Calculated properties

Sr3O2(PO4) (Cmc21) by r2SCAN meta-GGA => ratio of bulk modulus to shear modulus 2.21, speed of longitudinal sound waves 4.92 km s⁻¹, S-wave velocity V$_S$ 2.61 km s⁻¹, Debye sound velocity v$_D$ 2.92 km s⁻¹, Debye temperature θ$_D$ 344 K, minimum phonon thermal conductivity 0.89 W/(m·K)
A7 phosphorus, T = 600 K by r²SCAN+rVV10 => median phonon group velocity (heat-carrying modes, κ$_{max}$ direction) 2.9 km s⁻¹, median lifetime of phonons carrying heat along the best-conducting direction 2.9 ps
ScMn2SiC (#63) by r2SCAN meta-GGA => reflectivity at 450 nm 44 %, reflectivity at 550 nm 49 %, reflectivity at 633 nm 50 %, reflectivity at 650 nm 49 %
CaTeO$_4$ (calcium tellurate) (Pbcn) by r2SCAN meta-GGA => energy above the convex hull 0.0 meV/atom, atomisation energy per atom 4.58 eV atom⁻¹, crystal density 4.63 g/cc, DFT+SOC formation energy -1.952 eV atom⁻¹
Ba$_8$Pd$_3$Pt (R$\bar{3}$m) by r²SCAN+rVV10 => small-sphere absorption in water over the 400–700 nm range 33 μm²/μm³, small-sphere absorption in water over the 700–1350 nm range 11 μm²/μm³
As$_2$BaNb$_2$O$_{11}$ (R$\bar{3}$c) by HSE06 hybrid DFT => enthalpy of formation -2.24 eV atom⁻¹
Ca3La2Rh2 (C2/m) by r2SCAN meta-GGA => electron occupation of the 5d subshell per lanthanum atom 2.4, E$_F$-referenced center of mass of the occupied La 5d partial DOS -1.89 eV, electron occupation of the 4f subshell per lanthanum atom 0.2, E$_F$-referenced center of mass of the occupied La 4f partial DOS -2.22 eV, electron occupation of the 4d subshell per rhodium atom 8.6, E$_F$-referenced center of mass of the occupied Rh 4d partial DOS -2.46 eV
AlAsGa$_2$Te$_3$ (Cm) by r²SCAN+rVV10 => energy above the convex hull 23 meV/atom, atomisation energy per atom 3.34 eV atom⁻¹, crystal density 5.21 g/cc, DFT+SOC formation energy -0.421 eV atom⁻¹
FeB$_2$ (iron diboride) (Pmmn), constrained to the RuB$_2$ lattice by vdW-DF-cx => computed bandgap energy 0.00 eV
In$_5$RbS$_8$ (C2/m), $\mathrm{Va_{Rb}}$ defect by r²SCAN with HSE06 band edges (remark: further charges may be stable) => FWHM at 300 K of the luminescence from electron capture by a centre of charge 0 0.51 eV
N$_3$TiVW (P$\bar{6}$) by MS-B86bl => enthalpy of formation -0.95 eV atom⁻¹
Al$_2$CuNi$_5$ (I4/mmm) by r2SCAN meta-GGA => average Ni Bader charge -0.71 e, average Cu Bader charge -0.45 e, average Al Bader charge 2.01 e